Computed values

molybdenum on an a-Al2O3 substrate was studied in r2SCAN (remark: a learned potential made the glass), where its vacuum WF of the gate electrode with the dielectric removed equals 4.06 eV and its unrelaxed Wad equals 2.12 J m-2. MoRu on an a-HfO2 substrate was studied in r2SCAN (remark: a learned potential made the glass), where its vacuum WF of the gate electrode with the dielectric removed equals 4.166 eV and its unrelaxed Wad equals 2.487 J m-2. crystalline CuRh on amorphous HfO2 with 4.5 O/nm² between them was studied in r2SCAN (remark: a learned potential made the glass), where its vacuum WF of the gate electrode with the dielectric removed equals 5.962 eV and its unrelaxed Wad equals 2.581 J m-2. Within r2SCAN, largely disordered Au3Re on an a-ZrO2 substrate, with 7 interfacial O atoms per nm² (remark: a learned potential made the glass) is found to have a vacuum WF of the gate electrode with the dielectric removed of 6.106 eV. crystalline CrTi on amorphous ZrO2 was studied in r2SCAN (remark: a learned potential made the glass), where its vacuum WF of the gate electrode with the dielectric removed equals 4.135 eV and its unrelaxed Wad equals 4.277 J m-2. largely disordered AlSc on amorphous Al2O3 with 4.5 O/nm² between them was studied in r2SCAN (remark: a learned potential made the glass), where its vacuum WF of the gate electrode with the dielectric removed equals 3.141 eV. largely disordered LuNb on amorphous HfO2 with 2 O/nm² between them was studied in r2SCAN (remark: a learned potential made the glass), where its vacuum WF of the gate electrode with the dielectric removed equals 3.399 eV and its unrelaxed Wad equals 4.233 J m-2. Within r2SCAN, crystalline Ir3Al on amorphous HfSiO4 with 7 O/nm² between them (remark: a learned potential made the glass) is found to have a vacuum WF of the gate electrode with the dielectric removed of 5.332 eV and an unrelaxed Wad of 2.587 J m-2. CoNb on amorphous ZrO2 was studied in r2SCAN (remark: a learned potential made the glass), where its vacuum WF of the gate electrode with the dielectric removed equals 3.923 eV and its unrelaxed Wad equals 3.003 J m-2. Within r2SCAN, Mg3Al on an a-HfO2 substrate (remark: a learned potential made the glass) is found to have a vacuum WF of the gate electrode with the dielectric removed of 3.540 eV. Within r2SCAN, largely disordered Ti3Ni on an a-HfSiO4 substrate, with 4.5 interfacial O atoms per nm² (remark: a learned potential made the glass) is found to have a vacuum WF of the gate electrode with the dielectric removed of 3.647 eV. Within r2SCAN, largely disordered Sc3V on an a-HfSiO4 substrate, with 2 interfacial O atoms per nm² (remark: a learned potential made the glass) is found to have a vacuum WF of the gate electrode with the dielectric removed of 3.144 eV and an unrelaxed Wad of 3.589 J m-2. Within r2SCAN, Lu3Mo on an a-Al2O3 substrate (remark: a learned potential made the glass) is found to have a vacuum WF of the gate electrode with the dielectric removed of 2.968 eV and an unrelaxed Wad of 3.460 J m-2. largely disordered Y3Nb on an a-Al2O3 substrate, with 2 interfacial O atoms per nm² was studied in r2SCAN (remark: a learned potential made the glass), where its vacuum WF of the gate electrode with the dielectric removed equals 3.030 eV and its unrelaxed Wad equals 3.903 J m-2. Au3Ba on an a-ZrO2 substrate was studied in r2SCAN (remark: a learned potential made the glass), where its vacuum WF of the gate electrode with the dielectric removed equals 2.31 eV and its unrelaxed Wad equals 1.53 J m-2. largely disordered Zr3Cd on an a-ZrO2 substrate, with 7 interfacial O atoms per nm² was studied in r2SCAN (remark: a learned potential made the glass), where its vacuum WF of the gate electrode with the dielectric removed equals 4.004 eV. Ti3La on an a-HfO2 substrate was studied in r2SCAN (remark: a learned potential made the glass), where its vacuum WF of the gate electrode with the dielectric removed equals 2.83 eV and its unrelaxed Wad equals 3.09 J m-2. NiZr on an a-Al2O3 substrate was studied in r2SCAN (remark: a learned potential made the glass), where its vacuum WF of the gate electrode with the dielectric removed equals 3.414 eV and its unrelaxed Wad equals 3.001 J m-2.